First-principles data

crystal	symmetry	case	method	remark	midgap formation energy [eV]
K₂AgSbS₄	Pnn2, no. 34	F replacing S (F_S), 4c site at fractional coordinates (0.04, 0.8, 0.32), growth optimized for forming this defect	r²SCAN+rVV10 with HSE06 band edges	-	0.91
MgHfN2	I41/amd	C on N's site, in the growth that favours it most	r²SCAN with HSE06 band edges	-	1.76
Sc4SeS5	C2/m	Co on Sc's site, site 4i at 0.18 0 0.12, in the growth that favours it most	r²SCAN with HSE06 band edges	-	1.31
GeTa₂O₆	Cc, no. 9	Ge interstitial (Geᵢ), under the most favorable growth conditions for the defect	r²SCAN with HSE06 band edges	further charges may be stable	1.49
AgBiSCl₂	Cmcm, no. 63	vacancy on the S sublattice (V_S), under the most favorable growth conditions for the defect	r²SCAN with HSE06 band edges	further charges may be stable	1.41
W₂MoSe₆	P6̄m2, no. 187	Re replacing Mo (Re_Mo), under the most favorable growth conditions for the defect	r²SCAN+rVV10 with HSE06 band edges	-	0.72
AlSiP₃	Pnma, no. 62	Se replacing P (Se_P), 4c site at fractional coordinates (0.11, 0.25, 0.09), growth optimized for forming this defect	r²SCAN with HSE06 band edges	-	0.54
Ra2B5O9I	Pnn2	I on O's site, site 4c at 0.06 0.28 0.42, in the growth that favours it most	r²SCAN with HSE06 band edges	-	2.68